Calculations on ScIr2O6 in P-31m, trigonal with hybrid DFT (HSE06) yield a computed E_gap of 0.00 eV. With hybrid DFT (HSE06), we obtain for Mg6Zn2N in P4/mmm, tetragonal a computed E_gap of 0.00 eV.